According to r2SCAN+U+rVV10, trigonal KFeRhCl₆ (P312) has an electron effective mass in the ab plane of 8.6 mₑ and an electron m* (∥ c) of 4.9 mₑ.
According to DFT-PBEsol, B2NP (P-4m2) (-1.2% biaxial strain in the (110) plane) has a lowest zone-center optical phonon frequency (negative if imaginary) of 255.0 cm-1, a Tr(κ_L)/3 at 300 K of 111.4 W m-1 K-1, an in-plane (⊥ c) lattice thermal conductivity at 300 K of 121.0 W m-1 K-1, a c-axis lattice thermal conductivity at 300 K of 92.32 W m-1 K-1 and an average lattice thermal conductivity of the isotopically pure crystal at 300 K of 118.6 W m-1 K-1.
At the DFT-r2SCAN level, monoclinic Ca₂Co₂As₂N (C2/m) shows a Co quadrupolar coupling constant C_Q (absolute value) of 39.2 MHz, a Co NQR frequency ν_NQR (highest line) of 7.55 MHz, an electric field gradient (EFG) V_zz at arsenic nuclei of 6.08 ×10²¹ V/m², a η_Q(As) of 0.82, an As quadrupolar coupling constant C_Q (absolute value) of 45.7 MHz and an As NQR frequency ν_NQR (highest line) of 25.3 MHz.
At the DFT-r2SCAN level, monoclinic Co₁₅B₁₆As (Cm) shows a bulk modulus of 282 GPa.
At the DFT-HSE06 level, triclinic C₁₃H₁₁NO₃S (P1̄) shows a computed minimum vertical gap between the valence and conduction bands of 4.57 eV and a computed band gap with SOC of 4.53 eV.
According to r2SCAN+rVV10, Zn4(P2S6)3 (C2/m) has a Zn rms displacement from equilibrium along a, ⟨u_a²⟩^(1/2), at 298 K of 0.132 Å, a b-axis RMS displacement of Zn at 298 K of 0.125 Å, a √⟨u_c²⟩ of Zn at 298 K of 0.151 Å, a P rms displacement from equilibrium along a, ⟨u_a²⟩^(1/2), at 298 K of 0.111 Å, a b-axis RMS displacement of P at 298 K of 0.120 Å and a √⟨u_c²⟩ of P at 298 K of 0.125 Å.
At the DFT-r2SCAN level, a statistically disordered mixed crystal of ZrRh₀.₅Co₀.₅P (Pnma) shows a mixing enthalpy ΔH_mix of 14.7 meV/atom, an Ω (regular solution model) of 0.177 eV per shared site, a D_calc of 7.72 g/cc and a (V − V_Vegard)/V_Vegard of 0.3 %.
At the DFT-r2SCAN level, LiAsF6·H2O (Imma) shows a single-crystal elastic constant C11 of 50.0 GPa, a single-crystal elastic constant C12 of 17.7 GPa, a single-crystal elastic constant C13 of 11.0 GPa, a single-crystal elastic constant C22 of 66.1 GPa, a single-crystal elastic constant C23 of 13.5 GPa and a single-crystal elastic constant C33 of 34.6 GPa.
At the DFT-r2SCAN level, orthorhombic Bi₃TaO₇ (110) (C222₁) (terminated by half a plane of O over Bi, Bi, half a plane of O and O) shows an offset of the empty surface band minimum below the bulk CBM of 0.13 eV and a mean tensile surface stress (τ_11 + τ_22)/2 of 0.1 N/m.
According to DFT-r2SCAN, cubic tantalum monofluoride (Pm3̄m) has an enthalpy of formation of -0.94 eV per atom.
At the r2SCAN+U+rVV10 level, trigonal CsVSbI₆ (P312) shows a ΔE_hull of 72 meV/atom, a D_calc of 4.20 g/cc and an E_form (SOC) of -0.761 eV per atom.
According to DFT-r2SCAN, tetragonal Fe₆CoSi (P4/mmm) has an interband part of Im ε(ω) at a photon energy of 3 eV of 15 and an interband part of Im ε(ω) at a photon energy of 5 eV of 6.6.
At the SevenNet-0 (machine-learned potential) level, trigonal Rh₅PtNi₄ (P3m1) shows a cell volume per atom of 13.3 Å3/atom.
According to DFT-r2SCAN, orthorhombic MgCuAs (Pnma) has an E(VB) − E(VB−1) of 0.03 eV.
According to r2SCAN+rVV10 with HSE06 band edges, a film of palladium diantimonide (100) on silicon triboride (100) (remark: this method failed a lab check: a barrier's change between two metals on one substrate) has a barrier height Φ_Bn of 1.07 eV and a barrier height Φ_Bp of 1.12 eV.
At the DFT (LDA) level, triclinic iodine(III) chloride (P1̄) shows a m_e* of 0.70 mₑ.
According to MACE-MPA-0 (machine-learned potential), NbTi3Si2Ge2 (Pmmm) has a lowest zone-center optical phonon frequency (negative if imaginary) of 35.55 cm-1.
According to DFT-r2SCAN, trigonal Mg₇IrPt₂ (P3m1) has a CIELAB lightness of 85, a CIE a* of -1, a b* value of 3 and a C*_ab of 4.
At the DFT-r2SCAN level, quartz (silicon(IV) oxide) (P3₂21) (at 4.5 GPa) shows a relative volume change of -8.828 %.
According to r2SCAN+rVV10 shifted to the HSE06 gap, KNaCdSnS4 (I-4) has a static refractive index n(0) of 2.14, a clamped-ion dielectric permittivity ε(∞) of 4.56, a real part of the complex refractive index at 589 nm of 2.24, a Δn(λ → ∞) of 0.121, a birefringence Δn at 589 nm of 0.127 and an Abbe number V_d of 14.
According to r2SCAN+rVV10, molybdenum(100) grown on PtGeSe(010) (remark: this method failed a lab check: work of separation) has a W_sep of 2.88 J/m².
At the HSEsol level, wolframite indium orthoniobate shows a computed minimum vertical gap between the valence and conduction bands of 5.06 eV.
At the r2SCAN+rVV10 level, tetragonal C₁₆H₆O₁₀Ti₂ (I4₁22) shows a single-crystal elastic constant C11 of 44.1 GPa, a single-crystal elastic constant C12 of 42.5 GPa, a single-crystal elastic constant C13 of 17.2 GPa, a single-crystal elastic constant C33 of 129 GPa, a single-crystal elastic constant C44 of 22.9 GPa and a single-crystal elastic constant C66 of 21.1 GPa.
According to PBEsol+DMFT at 600 K with a fixed double counting, orthorhombic TiCoNi₂ (Amm2) has a magnetic-ion PDOS normalized to the total DOS at the poorer DMFT gap edge (0 when the gap is absent or determined by a wide band) of 0.00 % and an average long-lived magnetic moment of the Co atoms from DMFT of 0.37 μ_B.